DFT results

Compound  Symmetry  System  Theory  Remark  Result
CaRhGa₂  Pnma, No. 62  -  DFT (r2SCAN)  -  interband ε_2 at 0.5 eV 38; interband ε_2 at 0.75 eV 40; interband ε_2 at 1 eV 35; interband ε_2 at 1.25 eV 30; interband ε_2 at 1.5 eV 24; interband ε_2 at 2 eV 20
CaS3O10  P21/c  -  DFT (r2SCAN)  -  energy of the self-trapped hole level above the valence band maximum 2.64 eV; self-trapping energy E_ST of a hole 1.117 eV
Fm3̄m PbS(110)/Pca2₁ HfO₂(110)  -  -  r2SCAN+rVV10  -  work per unit area to separate the interface into two free surfaces 0.959 J/m2; smallest cross-interface atomic separation 2.33 angstrom; interfacial dipole energy 0.355 eV
Ag2Ta4O11  R-3c  electrons  HSE06 + SOC  -  (PF/τ)_max (300 K) 17 ×10¹⁰ W/(m K² s)
Im3̄m Li(100)/P6₃22 CaTa₄O₁₁(112̄2)  -  -  r2SCAN+rVV10 with HSE06 band edges  this method failed a lab check: a barrier's change between two metals on one substrate  Schottky barrier Φ_n 0.575 eV; Schottky barrier Φ_p 4.38 eV
Gd₂LuSbO₇  Imma, No. 74  -  DFT (r2SCAN)  -  net magnetic moment μ 0.00 μB/atom
monoclinic hafnium dioxide  -  Hf-site In next to Hf-site Ba  DFT (r2SCAN)  -  lowest total energy found for defects 4.54 Å apart minus that of the nearest pair in the -3 charge state 0.12 eV
wurtzite gallium(III) nitride  P6₃mc, No. 186  interstitial Mo atom  hybrid DFT (HSE06)  further charges may be stable  (4+/3+) CTL above the VBM 0.72 eV; (4+/3+) CTL below the CBM 2.48 eV; (3+/2+) CTL above the VBM 1.58 eV; (3+/2+) CTL below the CBM 1.61 eV; (2+/1+) CTL above the VBM 2.47 eV; (2+/1+) CTL below the CBM 0.72 eV
Rh₃Sn  P6₃/mmc, No. 194  -  hybrid DFT (HSE06)  -  DOS within ~0.4 eV of E_F 0.550 states/eV per atom
Ni₂MnSnO₆  R3, No. 146  -  hybrid DFT (HSE06)  -  electronic contribution to the dielectric constant 5.66; optical refractive index 2.38; optical anisotropy Δn 0.017; optical reflectivity at photon energies below E_g 0.167; electronic polarizability α_e 14.8 Å³ per formula unit
Ti₂Li  I4/mmm, No. 139  on the lattice of Ti2Ag  hybrid DFT (HSE06)  -  lowest q = 0 optical phonon frequency ν_opt (minus sign if imaginary) 251.7 1/cm
CoPtCl₆  C2/c, No. 15  -  r2SCAN+U+rVV10  -  hole effective mass along the b axis 5.3 m₀; m* of holes at 15° from the c-axis 5.5 m₀; hole effective mass at 15° from the normal to the bc plane 7.8 m₀
CrMnFeAl  R3m, No. 160  -  DFT (r2SCAN)  -  magnitude of C_Q(Mn) 8.89 MHz; highest ν_NQR(Mn) 2.67 MHz; V_zz(Fe) 3.10 ×10²¹ V/m²; η_Q(Fe) 0.00; V_zz(Al) 0.36 ×10²¹ V/m²; η_Q(Al) 0.00
La₄Pd  I4/m, No. 87  -  DFT (r2SCAN)  -  mean net atomic charge of La from Bader analysis 0.46 e; mean net atomic charge of Pd from Bader analysis -1.84 e
Mo₃Ru₂Cu₃  R32, No. 155  -  hybrid DFT (HSE06)  without LO-TO splitting  highest Γ-point phonon frequency 305 1/cm
ordered ZnSn₀.₅Ge₀.₅N₂  Pmn2₁, No. 31  (010) facet, Zn₂N₂-terminated, with SnGeN beneath, from the bulk band edges  hybrid DFT (HSE06)  -  E_vac − E_VBM 6.08 eV
Hf4InN3  P63/mmc  P substituting for N (site 2 of 2), 1 in 18  SCAN+rVV10  doubtful: it includes the strain energy of another functional's geometry  substitution energy E_sub 3.00 eV
Na₂PdH₄  I4/mmm, No. 139  -  DFT (r2SCAN)  -  11 component of the elastic stiffness tensor in Voigt notation 53.8 GPa; 12 component of the elastic stiffness tensor in Voigt notation 8.4 GPa; 13 component of the elastic stiffness tensor in Voigt notation 10.1 GPa; 33 component of the elastic stiffness tensor in Voigt notation 49.8 GPa; 44 component of the elastic stiffness tensor in Voigt notation 8.3 GPa; 66 component of the elastic stiffness tensor in Voigt notation 10.0 GPa
ordered MnSn₀.₅Ge₀.₅  I4mm, No. 107  +3% biaxial strain in the (001) plane, other dimensions held  MACE-MPA-0 (machine-learned potential)  -  energy difference ΔE with respect to the unstrained lattice 7.768 meV/atom; mean in-plane normal stress in the tension-positive convention 2.304 GPa
Fe₅Pt  Cmmm, No. 65  -  DFT (r2SCAN)  -  optical reflectivity R at 450 nm 51 %; optical reflectivity R at 550 nm 57 %; optical reflectivity R at 633 nm 59 %; optical reflectivity R at 650 nm 60 %
LaB₂C₂  I4/mcm, No. 140  -  DFT (r2SCAN)  metallic, and in good metals electrons carry most of the heat  κ_e (Wiedemann–Franz, 300 K) 52 W/m-K; B/G 1.44; longitudinal sound velocity 7.86 km s⁻¹; shear wave velocity 4.72 km s⁻¹; mean sound speed 5.22 km s⁻¹; θ_D 686 K; lower limit of lattice thermal conductivity 1.9 W/m-K
Ta₄WRu₃  I4/mmm, No. 139  -  DFT (r2SCAN)  -  5d-projected local density of states at the Fermi level per eV per tantalum atom 0.64; 5d-projected local density of states at the Fermi level per eV per tungsten atom 0.17; 4d-projected local density of states at the Fermi level per eV per ruthenium atom 0.74
ordered GeTe₀.₅Se₀.₅  Pmc2₁, No. 26  -  r2SCAN + SOC  The undoped crystal's own electrons and holes change the coefficient by 10 μV/K or more up to 10¹⁹ per cm³ at 600 K and up to 10²⁰ at 900 K, and the second set's often at heavier doping and lower temperature too. Those values hang on the gap, and on giving electrons and holes the same relaxation time. r2SCAN usually makes a gap too narrow. HSE06 gives these bands a gap of 0.36 eV  equilibrium electron-hole pair density of the undoped crystal at 300 K 7e+16 cm^-3; equilibrium electron-hole pair density of the undoped crystal at 600 K 3.7e+18 cm^-3; equilibrium electron-hole pair density of the undoped crystal at 900 K 2e+19 cm^-3
La₄Mg₃Ga  R3̄m, No. 166  -  hybrid DFT (HSE06)  -  cell volume per atom 30.1 A^3/atom
NaSrCeBr6  P-31c  -  r2SCAN+U  -  Ce 5d orbital occupancy per atom 1.6; Ce 4f orbital occupancy per atom 1.2; mean energy of the filled cerium 4f states measured from the valence band edge -0.12 eV; Br 4p orbital occupancy per atom 5.6; mean energy of the filled bromine 4p states measured from the valence band edge -2.23 eV
Nb₄CoSi  P4/mcc, No. 124  -  DFT (r2SCAN)  -  interband ε_2 at 0.5 eV 78; interband ε_2 at 0.75 eV 55; interband ε_2 at 1 eV 50; interband ε_2 at 1.25 eV 38; interband ε_2 at 1.5 eV 34; interband ε_2 at 2 eV 32
Ag₃SnF₈  C222, No. 21  -  DFT (r2SCAN)  -  cell volume per atom 17.8 A^3/atom
CePd3S4  Pm-3n  -  DFT (r2SCAN)  the magnetic order is undecided  net magnetic moment μ 0.00 μB/atom
LaCrAsO₆  Cc, No. 9  -  r2SCAN+U  -  shear modulus μ 59 GPa; Young's modulus 158 GPa
P6₃/mmc Mg(0001)/P3̄m1 SnS₂(0001)  -  -  r2SCAN+rVV10 with HSE06 band edges  this method failed a lab check: a barrier's change between two metals on one substrate  Schottky barrier Φ_n 0.242 eV; Schottky barrier Φ_p 2.04 eV
MnPaAsO₆  P3̄1c, No. 163  -  r2SCAN+U  -  Mn-projected spin moment magnitude from a calculation with spin-orbit coupling 4.34 μ_B
ScZrMoO₆  P4₂nm, No. 102  -  r2SCAN+U  -  mean force-constant self-term for Sc 222 N/m; mean force-constant self-term for Zr 302 N/m; mean force-constant self-term for Mo 453 N/m; mean force-constant self-term for O 200 N/m